First-principles data

r²SCAN+rVV10 predicts that monoclinic Sr₃InO (C2/m) has an energy above hull of 151 meV/atom, a cohesive energy of 3.61 eV/atom, a states at Fermi level of 0.44 per eV per atom, an unenhanced Sommerfeld coefficient of 5.15 mJ/(mol K²) and a density of 3.85 g/cm³.
r²SCAN gives CaBiO3 (Pnma) an energy above hull of 132 meV/atom, a cohesive energy of 4.46 eV/atom, a states at Fermi level of 0.18 per eV per atom, an unenhanced Sommerfeld coefficient of 2.10 mJ/(mol K²), a density of 6.66 g/cm³ and a formation energy with spin-orbit coupling of -1.800 eV/atom.
When SiO2 (amorphous, fused quartz fiber) at ambient pressure is measured, the linear thermal expansion coefficient is 0.54 10⁻⁶/K. When SiO2 (amorphous, vitreous silica) at ambient pressure is measured, the heat capacity is 44.4 J/(mol K) (300 K). When SiO2 (quartz, P3121) at ambient pressure is measured, the Grüneisen parameter is 0.675 (298 K). When SiO2 (α-quartz, P3121) at ambient pressure is measured, the standard entropy is 41.8 J/(mol K) (298.15 K). GGA-PBEsol gives SiO2 (C2221) (at 2 GPa) a lowest optical phonon at the zone centre (negative if imaginary) of 56.11 cm⁻¹, a mean linear thermal expansion coefficient at 300 K of 17.29 10⁻⁶/K, a mean Grüneisen parameter at 300 K of 0.738, a heat capacity at constant pressure at 300 K of 45.42 J/(mol K) and an entropy at 298.15 K of 46.86 J/(mol K).
PBEsol+DMFT predicts that tetragonal Ni₂CuSn (I4/mmm) (biaxially strained by +1% in the (001) plane) has an electronic heat capacity coefficient γ of 7.684 mJ/(mol K²).
r²SCAN+rVV10 predicts that TiO₂-Bi₂O₃ glass (molar ratio 91.9:8.1) (remark: a learned potential made the glass) has a vibrational entropy at 300 K of 2.25 k_B per atom and a zero-point energy of 71.1 meV/atom.
PBEsol+DMFT gives tetragonal Rh₃Al (P4/mbm) (keeping the Pd₃Al lattice) an electronic heat capacity coefficient γ of 8.840 mJ/(mol K²).
r²SCAN gives trigonal Hf₆ON₂ (P3̄1m) an energy above hull of 44 meV/atom, a cohesive energy of 7.14 eV/atom, a states at Fermi level of 0.65 per eV per atom, an unenhanced Sommerfeld coefficient of 13.68 mJ/(mol K²), a density of 13.46 g/cm³ and a formation energy with spin-orbit coupling of -1.517 eV/atom.
r²SCAN gives Fe4NiGa2 (R-3m) an energy above hull of 43 meV/atom, a cohesive energy of 4.29 eV/atom, a states at Fermi level of 0.41 per eV per atom, an unenhanced Sommerfeld coefficient of 6.79 mJ/(mol K²) and a density of 8.29 g/cm³.